Calculated properties

Q: What does DFT-PBEsol give for rock-salt InP [Fm-3m]?
A: The volume of the unit cell (Z = 4) is 162.7 Å³.

Task: estimate the DFT (r2SCAN) result for orthorhombic Gd2Mo3O12.
Answer: volume of the unit cell 1163 Å³, number of atoms in the cell 68 and volume per atom 17.11 Å³